Simulation summary

PBEsol+D3(BJ) run on In2Al2P3As (P-4m2) (remark: without LO-TO splitting) finished: highest Γ-point phonon frequency = 424 1/cm